Simulation summary

CrN (space group R-3m, no. 166) was studied in r2SCAN, where its heat of formation equals -0.84 eV/atom. Experiment gives CrN (Fm-3m) a formation enthalpy of -117.2 kJ/mol (298 K).